{"compound": "C4H3AgN2O", "space_group": "P2_1/c, no. 14", "method": "r²SCAN+rVV10", "in-plane conduction-band effective mass [m0]": 1.8, "electron density-of-states effective mass [m0]": 4.3, "effective density of states in the conduction band at room temperature [cm^-3]": 2.2e+20, "energy separation between the two lowest conduction bands [eV]": 0.00, "effective hole mass [m0]": 1.8, "effective hole mass in the layer plane [m0]": 1.4}
{"compound": "Sn2(SO4)3", "space_group": "P-1, no. 2", "method": "DFT-r2SCAN", "in-plane conduction-band effective mass [m0]": 2.2, "electron density-of-states effective mass [m0]": 4.1, "effective density of states in the conduction band at room temperature [cm^-3]": 2.1e+20, "energy separation between the two lowest conduction bands [eV]": 0.10, "effective hole mass [m0]": 2.5, "effective hole mass in the layer plane [m0]": 1.7}
{"compound": "MnPt2Se6 (manganese platinum selenide)", "space_group": "C2/m, no. 12", "method": "r²SCAN+rVV10", "in-plane conduction-band effective mass [m0]": 0.72, "electron density-of-states effective mass [m0]": 1.4, "effective density of states in the conduction band at room temperature [cm^-3]": 4.3e+19, "energy separation to the next conduction band of the same spin [eV]": 0.02, "effective hole mass [m0]": 0.93, "effective hole mass in the layer plane [m0]": 1.4}
{"compound": "C6H17Ag2N3O5S2", "space_group": "P2_1, no. 4", "method": "r²SCAN+rVV10", "in-plane conduction-band effective mass [m0]": 0.82, "electron density-of-states effective mass [m0]": 2.9, "effective density of states in the conduction band at room temperature [cm^-3]": 1.3e+20, "energy separation between the two lowest conduction bands [eV]": 0.25, "effective hole mass [m0]": 9.5, "effective hole mass in the layer plane [m0]": 6.3}
{"compound": "Ta3I7 (tantalum iodide)", "space_group": "Cmce, no. 64", "method": "r²SCAN+rVV10", "in-plane conduction-band effective mass [m0]": 3.3, "electron density-of-states effective mass [m0]": 6.0, "effective density of states in the conduction band at room temperature [cm^-3]": 3.7e+20, "energy separation between the two lowest conduction bands [eV]": 0.00, "effective hole mass [m0]": 3.6, "effective hole mass in the layer plane [m0]": 3.7}
{"compound": "C6H10Br2Cl2CuN8", "space_group": "P2_1/c, no. 14", "method": "r²SCAN+rVV10", "in-plane conduction-band effective mass [m0]": 3.9, "electron density-of-states effective mass [m0]": 8.9, "effective density of states in the conduction band at room temperature [cm^-3]": 6.6e+20, "energy separation to the next conduction band of the same spin [eV]": 0.00, "energy separation to the opposite-spin conduction band minimum [eV]": 2.09, "effective hole mass [m0]": 1.5}
{"compound": "Tl2BaTcBr8 (thallium barium technetium bromide)", "space_group": "P2/m, no. 10", "method": "r²SCAN+rVV10", "in-plane conduction-band effective mass [m0]": 11, "electron density-of-states effective mass [m0]": 5.1, "effective density of states in the conduction band at room temperature [cm^-3]": 2.9e+20, "energy separation to the next conduction band of the same spin [eV]": 0.08, "effective hole mass [m0]": 1.4, "effective hole mass in the layer plane [m0]": 1.5}
{"compound": "HfZrN2I2", "space_group": "Pmm2, no. 25", "method": "r²SCAN+rVV10", "in-plane conduction-band effective mass [m0]": 0.31, "electron density-of-states effective mass [m0]": 1.2, "effective density of states in the conduction band at room temperature [cm^-3]": 3.5e+19, "energy separation between the two lowest conduction bands [eV]": 1.62, "effective hole mass [m0]": 0.44, "effective hole mass in the layer plane [m0]": 0.33}
{"compound": "ScVO2Br2", "space_group": "Pmm2, no. 25", "method": "r²SCAN+U+rVV10", "in-plane conduction-band effective mass [m0]": 2.5, "electron density-of-states effective mass [m0]": 5.0, "effective density of states in the conduction band at room temperature [cm^-3]": 2.8e+20, "energy separation to the next conduction band of the same spin [eV]": 0.91, "effective hole mass [m0]": 3.2, "effective hole mass in the layer plane [m0]": 2.1}
{"compound": "BaAl2Br8 (barium aluminum bromide)", "space_group": "P2/c, no. 13", "method": "r²SCAN+rVV10", "in-plane conduction-band effective mass [m0]": 0.40, "electron density-of-states effective mass [m0]": 0.50, "effective density of states in the conduction band at room temperature [cm^-3]": 8.9e+18, "energy separation between the two lowest conduction bands [eV]": 0.46, "effective hole mass [m0]": 3.1, "effective hole mass in the layer plane [m0]": 2.2}
{"compound": "NaIBr4", "space_group": "C2/c, no. 15", "method": "r²SCAN+rVV10", "in-plane conduction-band effective mass [m0]": 2.5, "electron density-of-states effective mass [m0]": 4.3, "effective density of states in the conduction band at room temperature [cm^-3]": 2.2e+20, "energy separation between the two lowest conduction bands [eV]": 0.00, "effective hole mass [m0]": 6.0, "effective hole mass in the layer plane [m0]": 4.8}
{"compound": "Bi2ZnO4", "space_group": "C2/m", "method": "DFT-r2SCAN", "in-plane conduction-band effective mass [m0]": 0.46, "electron density-of-states effective mass [m0]": 0.62, "effective density of states in the conduction band at room temperature [cm^-3]": 1.2e+19, "energy separation between the two lowest conduction bands [eV]": 1.40, "effective hole mass [m0]": 1.1, "effective hole mass in the layer plane [m0]": 0.97}
{"compound": "Au2(Se6)(AsF6)2", "space_group": "P-1, no. 2", "method": "r²SCAN+rVV10", "in-plane conduction-band effective mass [m0]": 1.4, "electron density-of-states effective mass [m0]": 4.2, "effective density of states in the conduction band at room temperature [cm^-3]": 2.2e+20, "energy separation between the two lowest conduction bands [eV]": 0.47, "effective hole mass [m0]": 6.8, "effective hole mass in the layer plane [m0]": 4.7}